formula; symmetry; case; theory; remark; result
Ag5Cu3; P4/mmm; -1.5% uniaxial strain along [110]; r²SCAN+D4; -; "density of electronic states g(E) within roughly 0.2 eV on either side of the Fermi level 0.258 states/eV per atom; strain-induced change in total energy 0.442 meV per atom; tension-positive uniaxial stress -0.946 GPa"
film of PtAl(100) (P2₁3) on MgTiO₃(101̄4) (R3̄); -; -; r²SCAN+rVV10 with HSE06 band edges; this method failed a lab check: a barrier's change between two metals on one substrate; "n-SBH 0.81 eV; p-SBH 4.46 eV"
Mg3Y2Sc; P4/mmm; -; r²SCAN; -; minimum optical phonon frequency ω_min at the Γ point (imaginary modes negative) 93.65 cm^-1
ML WSe₂ supported on Tl(101̄0); -; -; r²SCAN+rVV10; -; "unrelaxed W_sep 0.379 J/m2; monolayer–substrate separation 3.118 Å; contact work function 3.666 eV; change in vacuum level upon adsorption of the 2D material 0.314 eV"
lithium magnesium hydride (Li₂Mg₅H₁₂); C2/m, No. 12; -; r²SCAN with spin–orbit coupling; -; "hole-band spin splitting 0.00 meV; valence-band spin-splitting strength α_v 0.00 eV Å; conduction-band spin splitting Δ_c 0.00 meV; conduction-band spin-splitting constant α 0.00 eV Å"
BaFScTe₂; P4/mmm, No. 123; -; r²SCAN+rVV10; -; "G 34.4 GPa; modulus of elasticity 85.6 GPa; Poisson ratio (ν) 0.25; calculated density 5.42 g/cm³; bulk modulus of elasticity 55.9 GPa; Ranganathan–Ostoja-Starzewski anisotropy index 0.40"
Mn-Ir-Al compound Mn₃Ir₇Al₆; P4mm, No. 99; -; r²SCAN; -; magnetic moment per atom 0.00 μB per atom
niobium tungsten oxide (NbWO₄); P1̄, No. 2; -; r²SCAN; -; "G 110 GPa; modulus of elasticity 291 GPa"
C9H3BCl4F2N2; P-1; -; r²SCAN+rVV10; -; average electron effective mass 6.10 mₑ
Sr3PaV2O9; P1; -; r²SCAN+U; Some of its fitted couplings may be false, so none of these values can be relied on; Curie–Weiss temperature 123 K
BaV2F12; P1; sheet, 1 layer; vdW-DF; -; VBM depth below vacuum 9.97 eV
EuN₈OSi₆; Imm2, No. 44; -; r²SCAN shifted to the HSE06 gap; -; "long-wavelength refractive index 1.88; electronic contribution to the dielectric constant 3.55; index of refraction n for 589 nm light 1.91; long-wavelength birefringence 0.015; Δn at 589 nm 0.015; Abbe number V_d 46"
pyrite-type P₂Si; -; (110)-oriented surface, terminated by P over Si₂P₂; r²SCAN; -; shift of the outer P atoms toward the vacuum, relative to the slab midplane 0.17 Å
cadmium mercury selenide (Cd₃HgSe₄); Pm, No. 6; -2.4% isotropic strain within the (100) plane; PET-MAD-S 1.6 (machine-learned potential); -; volume 28.3 A^3/atom
Ca-La-Au-Cu compound CaLaAuCu; F4̄3m, No. 216; neutral antisite gold on the lanthanum sublattice (AuLa), supercell of 32 atoms; r²SCAN; -; "mean radial displacement of the defect's first coordination shell (positive outward) 0.107 Å; largest displacement of a host atom 0.295 Å"
KAgPb2I6; R3; -; r²SCAN+rVV10; -; "electric field gradient V_zz at K 0.34 ×10²¹ V/m²; asymmetry parameter η of the K EFG tensor 0.00; size of the K NMR quadrupolar coupling C_Q 0.496 MHz; highest ν_NQR(K) 0.248 MHz; electric field gradient V_zz at Ag -0.046 ×10²¹ V/m²; asymmetry parameter η of the Ag EFG tensor 0.00"
Pd-Cu-Au compound Pd₃Cu₃Au₂; Pmmm, No. 47; -; r²SCAN; -; "color coordinate L* 82; CIE a* 1; colour coordinate b* 6; chroma (C*_ab) 6"
Mn₂Au(103) (I4/mmm)/Tl(101̄1) (P6₃/mmc); -; -; r²SCAN+rVV10; -; "separation work 1.68 J/m2; shortest interatomic distance across the interface 2.86 Å; work function difference (Mn₂Au minus Tl) 0.79 eV"
Ca2SeH2; P-3m1; -; PBEsol; -; "minimum optical phonon frequency ω_min at the Γ point (imaginary modes negative) 151.8 cm^-1; mean clamped-ion dielectric constant 4.955; polarization-averaged long-wavelength refractive index 2.226; Δn (n_e − n_o) -0.027"
AsBeGeP; Cc, No. 9; -; r²SCAN; -; "maximum thickness-shear electromechanical coupling coefficient k² 0.3 %; highest transverse thin-film piezoelectric coefficient e_31,f 0.18 C/m2; largest piezoelectric energy harvesting (PEH) figure of merit 0.3 GPa"
Sr6Rh2Pt; P-31m; -; r²SCAN; -; "elastic tensor component C11 45.0 GPa; elastic tensor component C12 24.9 GPa; elastic tensor component C13 22.4 GPa; elastic tensor component C33 43.0 GPa; elastic tensor component C44 15.1 GPa; elastic tensor component C15 2.8 GPa"
MoCoP; P-62m; -; r²SCAN; -; "real dielectric function ε_1(633 nm) 8.6; absorptive part ε_2 of the complex permittivity for 633 nm light 23"
ruthenium palladium phosphide (RuPdP); P4/nmm, No. 129; -; MACE-MPA-0 (machine-learned potential); -; minimum optical phonon frequency ω_min at the Γ point (imaginary modes negative) 60.96 cm^-1
C14H13CoNO7; P-1; -; r²SCAN+rVV10; -; "electric field gradient V_zz at N -4.96 ×10²¹ V/m²; asymmetry parameter η of the N EFG tensor 0.16; size of the N NMR quadrupolar coupling C_Q 2.45 MHz; highest ν_NQR(N) 1.94 MHz; electric field gradient V_zz at Co -10.8 ×10²¹ V/m²; asymmetry parameter η of the Co EFG tensor 0.76"